{"compound": "hcp Ni", "space_group": "P63/mmc", "method": "PBE", "cell volume [Å³]": 21.80, "number of atoms in the cell": 2, "volume per atom [Å³]": 10.90}
{"compound": "Al2 As2 Ga3 In1 Sb4", "space_group": "P1", "method": "HSE06", "cell volume [Å³]": 334.4, "number of formula units Z": 1}